Simulation summary

1. Al<sub>2</sub>GaGeRhSc<sub>3</sub>Sn [Pm, monoclinic]: PBEsol+DMFT maximum long-time d-shell magnetic moment in the paramagnetic phase 0.020 Bohr magnetons, maximum equal-time d-shell moment 1.156 Bohr magnetons, quasiparticle mass renormalisation 1.009
2. CuGe<sub>2</sub>Mn<sub>5</sub> [Amm2, orthorhombic]: PBEsol+DMFT maximum long-time d-shell magnetic moment in the paramagnetic phase 3.245 Bohr magnetons, maximum equal-time d-shell moment 3.470 Bohr magnetons
3. Fe<sub>6</sub>InSn [P4/mmm, tetragonal]: PBEsol+DMFT maximum long-time d-shell magnetic moment in the paramagnetic phase 2.429 Bohr magnetons, maximum equal-time d-shell moment 2.673 Bohr magnetons
4. CoAu2Ga2 [P3m1]: PBEsol+DMFT maximum long-time d-shell magnetic moment in the paramagnetic phase 0.539 Bohr magnetons, maximum equal-time d-shell moment 1.480 Bohr magnetons, quasiparticle mass renormalisation 1.642
5. L12-ordered Fe<sub>3</sub>Pt, -2.4% biaxial strain in the (110) plane: PBEsol+DMFT maximum long-time d-shell magnetic moment in the paramagnetic phase 2.276 Bohr magnetons, maximum equal-time d-shell moment 2.644 Bohr magnetons
6. Y4FeRuCo2 [Pm], +1.5% biaxial strain in the (010) plane, other dimensions held: PBEsol+DMFT maximum long-time d-shell magnetic moment in the paramagnetic phase 0.990 Bohr magnetons, maximum equal-time d-shell moment 2.014 Bohr magnetons, quasiparticle mass renormalisation 1.716
7. CoMn<sub>2</sub>Sn [F-43m, cubic], at 10 GPa: PBEsol+DMFT maximum long-time d-shell magnetic moment in the paramagnetic phase 3.367 Bohr magnetons, maximum equal-time d-shell moment 3.557 Bohr magnetons
8. CoAg6Al [P4/mmm], +0.75% biaxial strain in the (001) plane: PBEsol+DMFT maximum long-time d-shell magnetic moment in the paramagnetic phase 1.701 Bohr magnetons, maximum equal-time d-shell moment 1.874 Bohr magnetons
9. Co<sub>3</sub>FeV<sub>2</sub> [C2, monoclinic]: PBEsol+DMFT maximum long-time d-shell magnetic moment in the paramagnetic phase 1.084 Bohr magnetons, maximum equal-time d-shell moment 2.031 Bohr magnetons, quasiparticle mass renormalisation 1.813
10. Sc7Co2Se2 [Imm2]: PBEsol+DMFT maximum long-time d-shell magnetic moment in the paramagnetic phase 0.099 Bohr magnetons, maximum equal-time d-shell moment 1.425 Bohr magnetons, quasiparticle mass renormalisation 1.057
11. Fe<sub>5</sub>Ge [P-3m1, trigonal], on the lattice of Fe5Sn: PBEsol+DMFT maximum long-time d-shell magnetic moment in the paramagnetic phase 2.390 Bohr magnetons, maximum equal-time d-shell moment 2.656 Bohr magnetons
12. GeMnSr [P4/nmm, tetragonal], -1% uniaxial strain along [001]: PBEsol+DMFT maximum long-time d-shell magnetic moment in the paramagnetic phase 2.579 Bohr magnetons, maximum equal-time d-shell moment 3.009 Bohr magnetons